DFT results

With r2SCAN+rVV10, we obtain for tetragonal SnSr4Se5 (space group I4) (T = 300 K) a third-order force as a percentage of the second-order force for classical thermal displacements of 20, a four-phonon share of heat-carrying phonon scattering in per cent of 17 and a coherences' conductivity κC as a percentage of total lattice thermal conductivity of 11.
Calculations on Ca4MgSe5 (space group R-3m) (at 600 K) with r2SCAN+rVV10 yield a third-order force as a percentage of the second-order force for classical thermal displacements of 27, a four-phonon share of heat-carrying phonon scattering in per cent of 21 and a coherences' conductivity κC as a percentage of total lattice thermal conductivity of 14.
Calculations on rhombohedral BaMgS2O8 (space group R-3) (T = 600 K) with r2SCAN yield a third-order force as a percentage of the second-order force for classical thermal displacements of 18, a four-phonon share of heat-carrying phonon scattering in per cent of 19 and a coherences' conductivity κC as a percentage of total lattice thermal conductivity of 28.
With r2SCAN, we obtain for orthorhombic perovskite barium hafnium sulfide (T = 300 K) a third-order force as a percentage of the second-order force for classical thermal displacements of 18, a four-phonon share of heat-carrying phonon scattering in per cent of 9 and a coherences' conductivity κC as a percentage of total lattice thermal conductivity of 17.
With r2SCAN+U, we obtain for tetragonal InMnMgO4 (space group P4_122) (T = 300 K) a third-order force as a percentage of the second-order force for classical thermal displacements of 16, a four-phonon share of heat-carrying phonon scattering in per cent of 3 and a coherences' conductivity κC as a percentage of total lattice thermal conductivity of 5.
Calculations on orthorhombic HfCa2O4 (space group Pbam) (T = 600 K) with r2SCAN yield a third-order force as a percentage of the second-order force for classical thermal displacements of 22, a four-phonon share of heat-carrying phonon scattering in per cent of 10 and a coherences' conductivity κC as a percentage of total lattice thermal conductivity of 13.
With r2SCAN, we obtain for Ag2CdSiSeS3 (space group Cm) (at 300 K) a third-order force as a percentage of the second-order force for classical thermal displacements of 22, a four-phonon share of heat-carrying phonon scattering in per cent of 29 and a coherences' conductivity κC as a percentage of total lattice thermal conductivity of 24.
With r2SCAN, we obtain for defect chalcopyrite ZnGa2Se4 (space group I-4) (at 600 K) a third-order force as a percentage of the second-order force for classical thermal displacements of 25, a four-phonon share of heat-carrying phonon scattering in per cent of 14 and a coherences' conductivity κC as a percentage of total lattice thermal conductivity of 3.